Calculated properties

| Crystal | Space group | Method | Remark | Result |
|---|---|---|---|---|
| SnCa₃Te₄ | P4/mmm | HSE | - | conventional cell volume 260.2 Å³; number of formula units Z 1 |
| Bi₃CaO₆ | R3̄ | r²SCAN | - | conventional cell volume (hexagonal axes) 963.0 Å³; number of atoms in the cell 60 |
| LiAgF2 | Pmma | vdW-DF3-opt2 | - | conventional cell volume 106.2 Å³; number of formula units Z 2 |
| pyrophanite (TiMnO₃) | - | GGA-PBEsol | - | conventional cell volume (hexagonal axes, 30 atoms) 314.6 Å³ |
| NbGaCs₄Cl₁₂ | R3̄m | SevenNet-0 (machine-learned potential) | - | conventional cell volume (hexagonal axes) 1881 Å³; number of atoms in the cell 54 |
| B2 TiRh | Pm-3m | optB88-vdW | - | conventional cell volume (2 atoms) 29.85 Å³ |
| RuTiAs | P6̄2m | GGA-PBEsol | - | conventional cell volume (9 atoms) 131.8 Å³ |
| Ni₃VZrSc | R3m | r²SCAN | - | conventional cell volume (hexagonal axes, Z = 3) 258.5 Å³; volume per atom 14.36 Å³ |
| CrCu₂F₉ | C2/c | r²SCAN+U | - | conventional cell volume 529.9 Å³; number of atoms in the cell 48 |
| ZrTaC | C2/m | r²SCAN | - | conventional cell volume 184.5 Å³; number of atoms in the cell 12; volume per atom 15.37 Å³ |
| Ni₃Tb₂Si₅ | Ibam | r²SCAN | - | conventional cell volume 596.0 Å³; number of atoms in the cell 40 |
| Ga₈CuLu₂ | P4/mmm | PET-OMat-S (machine-learned potential) | - | conventional cell volume 201.6 Å³; number of formula units Z 1 |
| K3TaTe4 | Cmc21 | GGA-PBE | - | conventional cell volume (Z = 4) 1314 Å³ |
| Ba2SrMg3O6 | C2 | SevenNet-0 (machine-learned potential) | - | conventional cell volume (24 atoms) 408.6 Å³ |
| PdTa₃ | Pm3̄n | r²SCAN | - | conventional cell volume 138.2 Å³; number of formula units Z 2 |
| Sn₂V | P6₄22 | r²SCAN | doubtful | conventional cell volume (9 atoms) 177.3 Å³; volume per atom 19.69 Å³ |
| PbAlRe | P4/nmm | r²SCAN-L | - | conventional cell volume (Z = 2) 117.5 Å³ |
| Al₃In₃P₂Sb₄ | P3m1 | optB88-vdW | - | conventional cell volume 357.1 Å³; number of formula units Z 1; volume per atom 29.76 Å³ |
| Al2B3N4P | Imm2 | MACE-MPA-0+D3(BJ) (machine-learned potential) | - | conventional cell volume 174.1 Å³; number of formula units Z 2 |
| Pt₂Ho | Fd3̄m | revPBE | - | conventional cell volume 458.2 Å³; number of atoms in the cell 24 |
| Cs₃O₄ | Fdd2 | r²SCAN | - | conventional cell volume 1411 Å³; number of atoms in the cell 56; volume per atom 25.19 Å³ |
| B1 BaS | - | GGA-PBE | - | conventional cell volume 272.6 Å³; number of formula units Z 4 |
| Mo₄Si | R3̄m | r²SCAN | - | conventional cell volume (hexagonal axes, Z = 3) 222.8 Å³ |
| Pd₃Rh₃SbBi₅ | Cm | MACE-MPA-0 (machine-learned potential) | - | conventional cell volume (Z = 2) 526.8 Å³; volume per atom 21.95 Å³ |